Calculated properties

Task: estimate the DFT-HSE06 result for the Si 2p3/2 core level of A15 trimolybdenum silicide.
Answer: electron binding energy with the Fermi level taken as zero 99.66 eV

Task: estimate the DFT-HSE06 result for the Sn 3d5/2 core level of fluorite-type PtSn2 (space group Fm-3m).
Answer: electron binding energy with the Fermi level taken as zero 482.68 eV